Within r2SCAN, cubic Rb$_2$SiF$_6$ (space group Fm$\bar{3}$m, #225) is found to have a formation energy of -3.42 eV per atom. As measured, Rb2SiF6 (Fm-3m) has a formation enthalpy of -2838 kJ/mol (single crystal, 298 K).
Within r²SCAN+U, orthorhombic FeSO$_3$ (space group Pnma, #62) is found to have a formation energy of -1.42 eV per atom.
Within PBE, hexagonal Cu$_2$AgSn (space group P$\bar{6}$m2, #187) is found to have a formation energy of 0.25 eV per atom.
Within r2SCAN, tetragonal BaY$_2$H$_7$ (space group I4/mmm, #139) is found to have a formation energy of -0.68 eV per atom.
cubic Cs$_2$KVF$_6$ (space group Fm$\bar{3}$m, #225) was studied in r²SCAN+U, where its formation energy equals -3.20 eV per atom.
cubic HgIn$_2$O$_4$ (space group Fd$\bar{3}$m, #227) was studied in r2SCAN, where its formation energy equals -1.42 eV per atom.
hexagonal SrZn$_2$ (space group P6$_3$/mmc, #194) was studied in r2SCAN, where its formation energy equals -0.20 eV per atom.
C15 CaAl$_2$ was studied in r2SCAN, where its formation energy equals -0.37 eV per atom. Experimentally, it has a formation enthalpy of -100 kJ/mol, or -0.346 eV/atom.
alpha-HC(NH$_2$)$_2$SnI$_3$ (space group Amm2, #38) was studied in r2SCAN, where its formation energy equals -0.36 eV per atom.
CaBe2Ge2-type LaNi$_2$As$_2$ was studied in r2SCAN, where its formation energy equals -0.93 eV per atom.
B2 TiZn (space group Pm$\bar{3}$m, #221) was studied in r2SCAN, where its formation energy equals -0.23 eV per atom.
trigonal Cs$_2$LiAlCl$_6$ (space group P$\bar{3}$m1, #164) was studied in r²SCAN+rVV10, where its formation energy equals -2.20 eV per atom.